Calculated properties

With DFT-r2SCAN, we obtain for SrInGe (strontium indium germanide) (Pnma) a nearest neighbours (In–Ge) of 2.80 Å and a nearest neighbours (Sr–Ge) of 3.25 Å. With DFT-r2SCAN, we obtain for Ba$_2$Pd$_2$In intermetallic (C2/c) an absorption of a small sphere in water (400 to 700 nm) of 25 μm²/μm³ and an absorption of a small sphere in water (700 to 1350 nm) of 6.1 μm²/μm³.